DFT results

cubic Ba2DyBiO6 (space group Fm-3m) by r²SCAN (remark: other calculations of this phase find no net moment) -> magnetic moment 5.01 μB/formula unit
tetragonal AgIn8 (space group I4/mmm) by r²SCAN -> total spin moment 0.00 μB/formula unit
cubic PbRuO3 (space group Pm-3m) by PBE (remark: another spin order may be lower) -> total spin moment 1.80 μB per formula unit
tetragonal ditungsten nitride (space group I41/amd) by rev-vdW-DF2 -> total spin moment 0.00 μB per formula unit
hexagonal chromium monosilicide (space group P63/mmc) by AM05 (remark: another spin order may be lower) -> net moment per formula unit 1.66 μB
cubic Ba2MnTcO6 (space group Fm-3m) by r2SCAN+U -> magnetic moment per formula unit 4.0 μB
tetragonal Rb3YF6 (space group I4/m) by r²SCAN -> total magnetic moment per formula unit 0.00 Bohr magnetons
hexagonal silicon mononitride (space group P63/mmc) by r²SCAN -> total magnetic moment 0.00 μB per formula unit
tetragonal Bi2ZnO4 (space group P4/ncc) by r2SCANh -> total magnetic moment per formula unit 0.00 Bohr magnetons
FeGe2 (space group Fmmm) by LDA (VWN) -> net magnetic moment 0.00 μB/formula unit
KIrSeS (space group P-3m1) by r²SCAN -> magnetic moment per formula unit 0.00 μB
hexagonal Y2Th3Sn3 (space group P63/mcm) by r²SCAN -> magnetic moment 0.00 μB per formula unit
monoclinic Sr2NiTeO6 (space group P21/c) by r2SCAN+U -> net magnetic moment 0.00 μB per formula unit
orthorhombic CuNi3O4 (space group Cmmm) by r2SCAN+U (remark: the magnetic order is undecided) -> magnetic moment 0.00 μB per formula unit
hexagonal Ti6BeTe2 (space group P-62m) by r²SCAN -> magnetic moment per formula unit 0.00 μB
hexagonal Ti5CuSb3 (space group P63/mcm) by r²SCAN -> total magnetic moment 0.00 μB per formula unit
rhombohedral Zn3Al2Te6 (space group R3) by r²SCAN -> total magnetic moment 0.00 μB per formula unit
Zn3BeSe4 (space group P-4m2) by r2SCAN+rVV10 -> net moment per formula unit 0.00 μB
Sc3VO6 (space group R3) by PBEsol (remark: another spin order may be lower) -> total spin moment 2.0 μB per formula unit
orthorhombic Gd2B3 (space group Cmcm) by r²SCAN -> magnetic moment 14.78 μB/formula unit
YTe3 (space group Cmcm) by rev-vdW-DF2 -> total magnetic moment 0.00 μB/formula unit
K3AlTe3 (space group P21/c) by r2SCAN+rVV10 -> magnetic moment 0.00 μB per formula unit
TiWN3 (space group Cm) by r²SCAN -> net moment 0.00 μB/formula unit
tetragonal GdRu4Si4 (space group P4/nmm) by r²SCAN -> total spin moment per formula unit 7.05 μB
monoclinic CrH2P3O10·2H2O (space group P2/c) by r2SCAN+U+rVV10 -> total magnetic moment 3.00 μB per formula unit
LiSr2CuP2 (space group Pmmn) by r²SCAN -> total magnetic moment 0.00 μB per formula unit
tetragonal RbFeH4 (space group P4/mmm) by r²SCAN (remark: not the ground state) -> magnetic moment per formula unit 0.00 μB
monoclinic CrPSe4 (space group C2/m) by r2SCAN+rVV10 -> net moment per formula unit 0.00 μB
scheelite-type barium tungsten oxide by PBE0 -> total magnetic moment per formula unit 0.00 Bohr magnetons
half-Heusler VCoSb by r²SCAN -> total magnetic moment 1.00 μB per formula unit
monoclinic ScZrFe2Si2C (space group Cm) by r²SCAN -> total magnetic moment 0.00 μB/formula unit
Rb3AgO2 (space group Ibam) by r2SCAN+rVV10 -> total magnetic moment per formula unit 0.00 μB